compound & space group & case & method & remark & result \\
\hline
GaGeP & P3m1, no. 156 & - & r2SCAN & - & density ρ 4.54 g/cm^3; decomposition energy ΔE$_{d}$ (compound minus competing phases) 38 meV atom⁻¹; E$_{coh}$ per atom 3.68 eV/atom \\
sodium lithium cobalt hydride (Na$_{2}$LiCoH$_{6}$) & Fm$\bar{3}$m, no. 225 & - & r2SCAN & - & calculated E$_{gap}$ 2.53 eV \\
YBO$_{3}$ & P2$_{1}$, no. 4 & - & r2SCAN & - & elastic shear modulus 85 GPa; Young modulus 218 GPa \\
intermetallic Ti$_{2}$NiRh & P4/mmm, no. 123 & - & r2SCAN & - & V/N 14.0 Å^3/atom \\
I41/amd YSi2(101) on R-3m Bi2Te3(0001) & - & - & r2SCAN+rVV10 & this method failed a lab check: work of separation & work of separation per unit area 0.867 J/m2 \\
BaP10 & Cmc21 & Ge on P's site, site 4a at 0 0.41 0.22 & HSE06 & - & (+1/0) CTL above the VBM 0.61 eV; donor ionization energy (+1/0) 1.34 eV; acceptor ionization energy (0/-1) 0.78 eV; (0/-1) CTL below the CBM 1.17 eV \\
Bi5O7(NO3) & P21/c & interstitial Li, in equilibrium with the phases into which the crystal would decompose & r2SCAN with HSE06 band edges & further charges may be stable & defect formation energy with E$_{F}$ halfway between the VBM and CBM 1.16 eV \\
vaterite-type GdBO$_{3}$ & C2/c, no. 15 & - & r2SCAN & - & asymptotic Curie temperature -9.0 K \\
intermetallic NbZrCu$_{2}$ & P4mm, no. 99 & - & r2SCAN+SOC & - & V/N 16.2 Å^3/atom \\
intermetallic LaY$_{2}$Rh$_{2}$ & Cmcm, no. 63 & - & r2SCAN & - & DOS at the Fermi level 0.68 per eV per atom \\
Ti2VPd & P4/mmm & - & r2SCAN & - & E$_{form}$ -0.35 eV/atom \\
V$_{4}$SnSiC$_{2}$ & P$\bar{6}$m2, no. 187 & - & r2SCAN & - & unscreened Drude ħω_p 3.43 eV; smallest principal value of unscreened ħω_p 2.20 eV; ħω of the lowest plasmon 17.71 eV; solar absorptance of an opaque sample 45 %; fraction of daylight transmitted by a 10-nm-thick film 26 %; width of the hyperbolic region 0.00 eV \\
LiAgIn2Se3S & P1 & - & LAK & doubtful: it includes the strain energy of another functional's geometry & E$_{form}$ -0.87 eV/atom \\
Li3SbO4 & P2/c & - & r2SCAN & - & average net Bader charge per Li atom 0.90 e; average net Bader charge per Sb atom 3.00 e; average net Bader charge per O atom -1.43 e \\
rubidium zinc tin selenide (Rb$_{2}$ZnSnSe$_{4}$) & I$\bar{4}$2m, no. 121 & - & r2SCAN & - & magnetic moment per atom 0.00 μ_B/atom \\
cobalt hydride (Co$_{8}$H) & R$\bar{3}$m, no. 166 & double counting: fixed, bands: pbesol, kelvin: 600 & PBEsol+DMFT at 600 K with a fixed double counting, paramagnetic & - & band gap of the paramagnetic state from DMFT 0.0 eV; DMFT mass renormalization 2.11; γ per formula unit (DMFT) 111.4 mJ/(mol K²); maximum single-axis long-lived local moment of the paramagnetic phase from DMFT 0.76 μB; largest DMFT instantaneous on-site magnetic moment (z component) 1.62 μB \\